First-principles data

[r2SCAN] Cu2GaAlO4 (P-3m1), at 600 K: third-order force as a percentage of the second-order force for classical thermal displacements = 23, four-phonon share of heat-carrying phonon scattering in per cent = 14, percentage contribution of tunneling to thermal conductivity = 3
[r2SCAN+rVV10] amorphous Ta54Y29Zr17 oxide (remark: a learned potential made the glass): harmonic heat capacity at 500 K = 0.400 kJ/(kg K), harmonic heat capacity at 600 K = 0.414 kJ/(kg K)
[r2SCAN+U] MgMnV2O6 (Cm): logarithmic volume derivative of the magnetic moment = 0.21, bulk modulus B = 125 GPa
[r2SCAN] monoclinic RuPr2NaO6 (P2_1/c, monoclinic): θ_CW without 4f moments = -57 K
[r2SCAN] rhombohedral PbK4F6 (R-3c, rhombohedral): average Bader charge of K = 0.89 e, average Bader charge of Pb = 1.51 e, average Bader charge of F = -0.84 e
[PBEsol] orthorhombic Co2LaAsN (Cmcm, orthorhombic): DOS within ~0.2 eV of E_F = 0.742 states/eV per atom, spin polarization near the Fermi level = -10.03 %, maximum spin magnetic moment on a single atom = 0.607 μ_B
[r2SCAN] tetragonal AuRhMg5 (P4/mmm, tetragonal): distance between the nearest magnesium and rhodium atoms = 2.68 angstrom, distance between nearest magnesium atoms = 2.84 angstrom, distance between the nearest magnesium and gold atoms = 2.92 angstrom
[r2SCAN+U shifted to the HSE06 gap] monoclinic VRaLiF6 (C2, monoclinic): principal refractive index at 589 nm (17° from a) = 1.48, index of refraction for b-polarized light (589 nm) = 1.49, refractive index n for 589 nm light polarised at 18° to the c axis = 1.50
[PBEsol] orthorhombic Ni2Nb (Immm, orthorhombic), (001)-plane biaxial strain: +1.2%: lowest zone-centre optic mode frequency (negative when imaginary) = 162.4 cm⁻¹
[r2SCAN+U] La4CuNiO8 (C2/m): mean atomic volume = 13.6 Å^3/atom
[r2SCAN] orthorhombic AlWV2 (Ama2, orthorhombic): theoretical bandgap energy = 0.00 eV
[r2SCAN and r2SCAN+rVV10] In2Te5(I) (Cc, monoclinic): ε(0) = 34.5